Calculations on Ba4Sr8Au3 (P-3m1) with r²SCAN yield a crystallographic density D_x of 4.04 g/cc and an energy of cohesion of 2.52 eV per atom.
Calculations on Ti5CuSn3 (P63/mcm) with GGA-PBE yield a crystallographic density D_x of 6.74 g/cc, a decomposition energy ΔE_d (compound minus competing phases) of -34 meV/atom, an energy of cohesion of 4.73 eV per atom and a DOS(E_F) of 1.06 per eV per atom.
With GGA-PBE, we obtain for Ca2Pt3O8 (R-3m) a crystallographic density D_x of 7.46 g/cc and an energy of cohesion of 4.88 eV per atom.
Experiment gives InSbO4 (tetragonal, P42/mnm) a density of 6.89 g/cm³ (calculated from lattice parameters). Calculations on indium antimonate (I41md) with optB86b-vdW yield a crystallographic density D_x of 6.63 g/cc and a decomposition energy ΔE_d (compound minus competing phases) of 34 meV/atom.
Calculations on Rb4OF2 (Cmmm) with r²SCAN yield a crystallographic density D_x of 3.50 g/cc and a decomposition energy ΔE_d (compound minus competing phases) of 29 meV/atom.
Calculations on FeF6 (R-3) with r2SCAN+U yield a crystallographic density D_x of 3.06 g/cc, a decomposition energy ΔE_d (compound minus competing phases) of 122 meV/atom and a DOS(E_F) of 1.29 per eV per atom.
With r²SCAN, we obtain for MnTi3N4 (I4/mmm) a crystallographic density D_x of 5.57 g/cc, an energy of cohesion of 6.15 eV per atom and a DOS(E_F) of 0.391 per eV per atom.
With r²SCAN, we obtain for Li2RhGa2 (R-3m) a crystallographic density D_x of 6.13 g/cc, an energy of cohesion of 3.40 eV per atom and a DOS(E_F) of 0.34 per eV per atom.